First-principles data

At the HSE06 level, the (001) surface of TiNiP (space group Pnma) (6.9 Å film) (remark: doubtful: it includes the strain energy of another functional's geometry) shows a surface energy per unit area of 2.26 J/m².
At the r²SCAN level, Ba3Bi2(PO4)4(1 0 0) (space group C2/c) (terminated by half a layer of Ba over O) shows a surface energy per unit area of 0.51 J/m².
According to r2SCAN+SOC, La3NPBi(0 1 0) (space group P2_1/m) (film 8.6 angstroms in thickness) (remark: doubtful: it includes the strain energy of another functional's geometry) has a surface energy per unit area of 0.93 J/m².
According to r²SCAN, the (111) surface of Ba3InN (space group Pm-3m) has a surface energy per unit area of 0.27 J/m².
At the r²SCAN level, the (110) surface of SrCoRuO5 (space group C2/c) shows a surface energy per unit area of 0.95 J/m².
At the r2SCAN+D3(BJ)-ATM level, CuZn3Ga(1 0 0) (space group Cmcm) (film 6.4 angstroms in thickness) (remark: doubtful: it includes the strain energy of another functional's geometry) shows a surface energy per unit area of 1.12 J/m².
According to r²SCAN, Li2RhGa(1 1 1) (space group F-43m) has a surface energy per unit area of 0.88 J/m².
At the r2SCAN+rVV10 level, HgCdSbCl(0 0 1) (space group Pmma) shows a surface energy per unit area of 0.19 J/m².
According to r2SCAN+rVV10, skutterudite cobalt triarsenide(1 0 0) (NM calculation) (remark: may be polar) has a surface energy per unit area of 1.41 J/m².
At the r2SCAN+rVV10 level, Bi2Ta3Te5(1 0 0) (space group I-43m) shows a surface energy per unit area of 1.17 J/m².
At the r²SCAN level, MgPdSn(10-11) (space group R-3m) shows a surface energy per unit area of 0.97 J/m².
According to PBEsol, Fr2NbSeBr5(1 0 0) (space group I4mm) (film 7.6 angstroms in thickness) has a surface energy per unit area of 0.09 J/m².
According to r²SCAN, ZnSn2O5(0 0 1) (space group Cmcm) (terminated by half a layer of ZnO over O) has a surface energy per unit area of 1.21 J/m².
At the r2SCAN+U level, Bi25FeO39(1 0 0) (space group P1) shows a surface energy per unit area of 0.53 J/m².
At the r²SCAN level, the (10-14) surface of MnBe2Si (space group R3m) shows a surface energy per unit area of 1.34 J/m².
At the r²SCAN level, Ho5S7(2 0 -3) (space group C2/m) shows a surface energy per unit area of 0.81 J/m².
According to sX-LDA, the (1 0 0) face of MgTiO3 (magnesium metatitanate) (space group P-1) (film 10.0 angstroms in thickness) (remark: doubtful: it includes the strain energy of another functional's geometry) has a surface energy per unit area of 0.91 J/m².
At the r2SCAN+rVV10 level, the (11-1) surface of Cu(OH)F (space group P21/c) (ending in F over Cu) shows a surface energy per unit area of 0.66 J/m².
According to r2SCAN+rVV10, RbSnP(0001) (space group P6_3mc) (remark: may be polar) has a surface energy per unit area of 0.49 J/m².
At the r²SCAN level, CaScTaIr2(1 0 0) (space group I-4m2) (film 4.3 angstroms in thickness) shows a surface energy per unit area of 1.54 J/m².
At the r²SCAN level, the (100) surface of Mn8Co13As8 (space group I-4m2) shows a surface energy per unit area of 1.50 J/m².
According to r2SCAN+SOC, LuPb2(1 0 0) (space group I4/mmm) (film 9.6 angstroms in thickness) has a surface energy per unit area of 0.70 J/m².
According to r2SCAN+rVV10, ScSb3S6(11-20) (space group R-3) has a surface energy per unit area of 0.25 J/m².
According to r²SCAN, Al4Si3O12(1 0 0) (space group I4_122) has a surface energy per unit area of 1.36 J/m².
At the r2SCAN+rVV10 level, the (10-12) face of ZrS (zirconium monosulfide) (space group P6_3/mmc) shows a surface energy per unit area of 1.52 J/m².
At the r²SCAN level, the (001) surface of CsAlS2 (space group C2/c) shows a surface energy per unit area of 0.22 J/m².
At the r²SCAN level, Cs2Cd3Te4(0 1 1) (space group Ibam) shows a surface energy per unit area of 0.24 J/m².
According to r²SCAN, the (10-17) surface of Sr3Lu4O9 (space group R32) has a surface energy per unit area of 1.18 J/m².
According to r2SCAN+SOC, CuPtSb(1 1 0) (space group F-43m) (film 6.4 angstroms in thickness) (remark: doubtful: it includes the strain energy of another functional's geometry) has a surface energy per unit area of 0.95 J/m².
At the r²SCAN level, the (0001) surface of BaPtAsO6 (space group P312) (ending in half a plane of Ba over 3 O) shows a surface energy per unit area of 0.86 J/m².
At the r²SCAN level, La3CSb(1 3 0) (space group Cmcm) shows a surface energy per unit area of 0.62 J/m².
According to r²SCAN, the (100) surface of CuInGeSe4 (space group I-4) has a surface energy per unit area of 0.41 J/m².